[r2SCAN+rVV10 and r2SCAN] AgZnInTe3 (Cm): effective e33 along the optimum direction = 0.09 C m⁻², largest longitudinal piezoelectric charge coefficient = 1.5 pC/N, maximum piezoelectric strain constant in shear = 2.8 pC/N, abs(dh) = 0.6 pC/N, largest longitudinal piezoelectric voltage constant = 15.3 mV m/N, largest squared electromechanical coupling coefficient for thickness vibration = 0.1 %
[r²SCAN] NiPtIn4 (P4/mmm): average QTAIM charge of Ni = -0.64 e, average QTAIM charge of Pt = -1.30 e, average QTAIM charge of In = 0.48 e